{"compound": "Ta(NH3)3F5", "space_group": "P21/c", "method": "r2SCAN+rVV10", "field gradient Vzz (Ta) [×10²¹ V/m²]": -16.4, "field gradient's asymmetry (Ta)": 0.41, "quadrupole coupling size (Ta) [MHz]": 1254, "highest NQR line (Ta) [MHz]": 264}